[PBEsol] SrPt2In2 in I4/mmm: density of states within about 0.2 eV of the Fermi energy = 0.503 states/eV per atom, isotropic shear modulus μ (Hill approximation) = 21.91 GPa, isotropic Young's modulus in the Voigt–Reuss–Hill (VRH) scheme = 60.93 GPa, C11 = 108.4 GPa, C12 = 73.76 GPa, C13 = 86.85 GPa
[AM05] LaCu2Ga in R-3m: density of states within about 0.2 eV of the Fermi energy = 0.689 states/eV per atom, mean Fermi speed = 4.105 10⁵ m/s, ΔE relative to P63/mmc = -4.94 meV atom⁻¹
[r2SCAN] MgY3Pd2CuAl2(010) surface in Amm2, orthorhombic, 12.3 Å thick film: density of states within about 0.2 eV of the Fermi energy = 0.609 states/eV per atom
[optPBE-vdW] intermetallic Ta2W4Nb in R-3m, rhombohedral: density of states within about 0.2 eV of the Fermi energy = 0.573 states/eV per atom